DFT results

[r2SCAN meta-GGA] ordered InP0.75As0.25 (space group R3m): density = 4.927 g/cm³, mean distance to the nearest neighbour = 2.567 Å, lattice constant a = 4.212 Å, lattice constant c = 41.28 Å, mean distance from the In site to its 4 nearest neighbours = 2.580 Å
[r2SCAN meta-GGA] CsIrO2 (space group R-3m): density = 9.864 g/cm³, mean distance to the nearest neighbour = 2.326 Å, lattice constant a = 3.371 Å, lattice constant c = 18.33 Å, mean distance from the O site to its 3 nearest neighbours = 2.117 Å
[r2SCAN meta-GGA] Li8Ca5MgSi4N12 (space group C2/m): density = 2.84 g/cm³, energy above competing phases = 4 meV/atom, cohesive energy = 4.50 eV/atom
[r²SCAN+rVV10] ZnN2H4Te (space group P1): density = 3.66 g/cm³, cohesive energy = 3.14 eV/atom
[r²SCAN+rVV10] G-phase Mg6Ni16Si7: density = 6.09 g/cm³, energy above competing phases = -57 meV/atom, cohesive energy = 4.78 eV/atom, states at Fermi level = 0.58 per eV per atom
[r2SCAN meta-GGA] Ruddlesden-Popper Sr2ZrO4 (space group I4/mmm): density = 5.07 g/cm³, energy above competing phases = 34 meV/atom, cohesive energy = 6.33 eV/atom
[r²SCAN+rVV10] a-Zn31.5Ga7.2Sn6.3O55 (remark: a learned potential made the glass): density = 5.776 g/cm³, Young's modulus = 106.046 GPa, mean coordination of the cations = 4.527, mean bond length = 1.990 Å, formation energy = -1.683 eV/atom
[r2SCAN meta-GGA] BaAl2Si2 (space group P-3m1): density = 3.39 g/cm³, energy above competing phases = 28 meV/atom, cohesive energy = 4.06 eV/atom, states at Fermi level = 0.11 per eV per atom